Simulation summary

| Formula | Space group | Method | Remark | Result |
|---|---|---|---|---|
| PrMn4Fe3O12 | Im-3 | PBE+U | - | unit cell volume (40 atoms) 427.6 Å³ |
| Ba2Mn2FeCoP4 | C222, no. 21 | PET-OMat-S (machine-learned potential) | - | unit cell volume 369.5 Å³; number of formula units Z 2 |
| LaPt3Zn2 | P6/mmm, no. 191 | r2SCAN meta-GGA | - | unit cell volume (6 atoms) 107.8 Å³ |
| Pd3Ag | Cmmm | MACE-MPA-0 (machine-learned potential) | - | unit cell volume (Z = 2) 128.2 Å³ |
| TaFeB | P-62m, no. 189 | r2SCAN meta-GGA | - | unit cell volume (Z = 3) 98.73 Å³ |
| Hf3TiIn2C2 | P3m1, no. 156 | r2SCAN meta-GGA | - | unit cell volume 135.8 Å³; number of formula units Z 1 |
| BiSiTe3 | R-3, no. 148 | r2SCAN+rVV10 | - | unit cell volume (hexagonal axes) 1009 Å³; number of atoms in the cell 30; volume per atom 33.62 Å³ |
| NiAs-type palladium monoantimonide | - | PET-OMAD-S (machine-learned potential) | - | unit cell volume 80.68 Å³; number of formula units Z 2 |
| L10 CoNi | P4/mmm, no. 123 | DFT (PBE) | - | unit cell volume 21.80 Å³; number of formula units Z 1; volume per atom 10.90 Å³ |
| Sc3RuB7 | Cmcm, no. 63 | r2SCAN meta-GGA | - | unit cell volume 447.5 Å³; number of formula units Z 4 |
| TiTaFeNi | F-43m | r2SCAN meta-GGA | doubtful | unit cell volume 222.7 Å³; number of atoms in the cell 16; volume per atom 13.92 Å³ |
| TaNO | C2/m, no. 12 | SevenNet-0+D3(BJ) (machine-learned potential) | - | unit cell volume 326.3 Å³; number of formula units Z 8; volume per atom 13.59 Å³ |
| PbHgSe2 | I-42d, no. 122 | PET-MAD-S 1.6 (machine-learned potential) | - | unit cell volume (16 atoms) 552.1 Å³ |
| rock-salt nickel monoxide | - | optB88-vdW | - | unit cell volume 73.20 Å³; number of formula units Z 4; volume per atom 9.150 Å³ |
| Sb6As8Te21 | P31c | r2SCAN+rVV10 | - | unit cell volume 2218 Å³; number of formula units Z 2 |
| CoNiB2 | Amm2, no. 38 | HSE06 hybrid DFT | - | unit cell volume (8 atoms) 61.17 Å³ |
| ordered SrHf0.5Ti0.5O3 | Pmm2, no. 25 | DFT (PBEsol) | - | unit cell volume 129.1 Å³; number of atoms in the cell 10; volume per atom 12.91 Å³ |
| Cd2STe | Pmn21 | r2SCAN meta-GGA | - | unit cell volume (8 atoms) 239.1 Å³ |
| ScNbCo2Sb2 | Pmn2_1, no. 31 | r2SCAN+rVV10 | - | unit cell volume 211.8 Å³; number of atoms in the cell 12; volume per atom 17.65 Å³ |
| Ni3PdIn8 | Pm-3m, no. 221 | HSE06 hybrid DFT | - | unit cell volume 241.8 Å³; number of formula units Z 1 |
| GdSbO4 | I4_1/a, no. 88 | r2SCAN meta-GGA | - | unit cell volume 312.0 Å³; number of formula units Z 4 |
| In4AlBP6 | P3m1 | PET-OMAD-S (machine-learned potential) | - | unit cell volume (Z = 1) 266.8 Å³; volume per atom 22.23 Å³ |
| GeBiSbSe4 | I-4m2, no. 119 | PET-MAD-S 1.6 (machine-learned potential) | - | unit cell volume (14 atoms) 377.2 Å³ |
| WN (tungsten mononitride) | P6_3mc, no. 186 | WC | - | unit cell volume 46.59 Å³; number of formula units Z 2 |